## SnIrS₃ (P2₁/m)
HSE06 results
calculated energy band gap: 0.00 eV

## Ti₅MoN₆ (C2/m)
r2SCAN+DMFT at 600 K results
minimum of the magnetic-ion character at the VBM and at the CBM (DMFT, 0 if gapless or if the gap is set by a wide band): 0.00 %

## bismutocolumbite (bismuth niobate), (010)-oriented surface
r2SCAN+rVV10 results
remark: about 2.0 eV more on a face of like energy
surface EA (semi-local DFT): 1.94 eV
surface ionization energy (IE) calculated with a semilocal XC functional: 5.36 eV

## Rb₃Cu₂CoF₉ (Cm)
r2SCAN+U results
effective electron mass in the b direction: 1.2 m_e
electron effective mass in a direction tilted 11 degrees from the perpendicular to the ab plane: 6.4 m_e
m_e* (11° from [100]): 21 m_e

## NaCrF₆ (R3̄)
r2SCAN+U results
B_0: 10 GPa

## Rb₂CoF₄ (I4/mmm), temp. 300 K
r2SCAN+U results
a-axis κ_ph within one 100 nm crystallite: 2.1 W m-1 K-1
b-axis lattice thermal conductivity of a single 100 nm grain: 2.1 W m-1 K-1
lattice thermal conductivity along the c axis within a single 100 nm grain: 1.1 W m-1 K-1

## K3Y2ScS6 (C2/m)
HSE06 results
calculated minimum direct energy gap: 3.58 eV
calculated band-gap energy (incl. SOC): 3.08 eV

## Cs₂Pd₃Se₄ (Fmmm)
r2SCAN with spin–orbit coupling results
remark: The undoped crystal's own electrons and holes change the coefficient by 10 μV/K or more up to 10¹⁸ per cm³ at 900 K, and the second set's often at heavier doping and lower temperature too. Those values hang on the gap, and on giving electrons and holes the same relaxation time. r2SCAN usually makes a gap too narrow. HSE06 gives these bands a gap of 1.80 eV
σ_aa/τ at zero doping and T = 600 K: 0.00016 ×10¹⁸ per Ω m s
σ_aa/τ at zero doping and T = 900 K: 0.012 ×10¹⁸ per Ω m s
relaxation-time-normalized electrical conductivity of the undoped crystal parallel to the b axis at 600 K: 0.00015 ×10¹⁸ per Ω m s
relaxation-time-normalized electrical conductivity of the undoped crystal parallel to the b axis at 900 K: 0.011 ×10¹⁸ per Ω m s
intrinsic electrical conductivity in the c direction divided by the relaxation time at 600 K: 9.8e-05 ×10¹⁸ per Ω m s
intrinsic electrical conductivity in the c direction divided by the relaxation time at 900 K: 0.0076 ×10¹⁸ per Ω m s

## SiSe2 (P21/c), B on Si's site, site 4e at 0.36 0.2 0.36, in the growth that favours it most
r2SCAN+rVV10 with HSE06 band edges results
formation energy in the +1 charge state with the Fermi level at the valence band maximum: 0.86 eV
formation energy in the 0 charge state with the Fermi level at the valence band maximum: 0.87 eV
formation energy in the -1 charge state with the Fermi level at the valence band maximum: 1.96 eV

## Sr2PbSe3 (Immm)
r2SCAN+rVV10 results
electron density-of-states effective mass: 0.98 m_e
effective density of states at the conduction band edge at room temperature: 2.4e+19 cm^-3
energy difference between the first and second conduction bands: 0.97 eV
m_h*: 0.47 m_e
hole DOS mass m_dh: 2.4 m_e
hole effective density of states (Nv) at room temperature: 9.4e+19 cm^-3

## Sc₂NiIr (P4/mmm)
r²SCAN results
calculated band-gap energy (incl. SOC): 0.00 eV

## MgCoGaO4 (P4122)
r2SCAN+U results
distance between the nearest gallium and oxygen atoms: 1.85 Å
distance between the nearest cobalt and oxygen atoms: 1.92 Å
distance between the nearest magnesium and oxygen atoms: 2.03 Å

## C₁₈H₁₁F (P2₁)
r2SCAN+rVV10 results
formation energy: 0.06 eV per atom

## Pb₂Hg₃ZnS₆ (P3m1)
HSE06 results
average volume per atom: 27.9 Å³/atom

## CaFeIrSi2 (I-4m2)
r²SCAN results
average spin moment m_s per Fe site including the moments it induces: 1.93 Bohr magnetons

## RaCrAsO (P4/nmm)
r2SCAN+rVV10 results
density of states at the Fermi level with spin-orbit coupling: 0.63 per eV per atom